MnNiP [P-62m], (10-10) surface, ending in Mn over P
functional: DFT-r2SCAN
work function: 4.22 eV

CsTlPuCl₆ [Cc]
functional: r²SCAN+U
formation energy: -1.97 eV/atom

TiAg₂Al [Fm3̄m], in the unit cell of TiCu₂Al
functional: DFT-PBEsol
calculated band gap: 0.00 eV

Lu₂O₂Te [P3̄m1], (101̄0)-plane biaxial strain: +1%
functional: DFT-PBEsol
lowest optical phonon at the zone centre (negative if imaginary): 95.92 cm⁻¹

Sc4Hf3TiN8 [R-3m]
functional: DFT-r2SCAN
unscreened plasma energy of free electrons: 5.74 eV
least unscreened plasma energy over polarisations: 5.65 eV
lowest plasmon: 2.37 eV
width of clear window above plasmon: 0.29 eV
plasmonic quality −ε1/ε2 at 633 nm: 3.0
sunlight absorbed by an opaque piece: 34 %

Zr₅Si₂As₂ [Cmce]
functional: DFT-r2SCAN
electrons per atom (filled shells, Zr 4d): 3.2
band centre from the Fermi level (filled shells, Zr 4d): -2.41 eV
electrons per atom (filled shells, Si 3p): 3.0
band centre from the Fermi level (filled shells, Si 3p): -3.34 eV
electrons per atom (filled shells, As 4s): 1.5
band centre from the Fermi level (filled shells, As 4s): -11.70 eV

V5Se4 [I4/m], Si substituting for V (12-fold site), 1 in 15
functional: DFT-r2SCAN
lattice constant a: 9.400 Å
lattice constant c: 3.439 Å
mean distance from the doped site to its 12 nearest neighbours: 2.618 Å
change in volume per atom: 5.950 %

alpha-SnS [Pnma]
functional: HSE06+SOC
undoped conductivity over relaxation time (600 K): 8.9e-05 ×10¹⁸ per Ω m s
undoped conductivity over relaxation time (900 K): 0.0069 ×10¹⁸ per Ω m s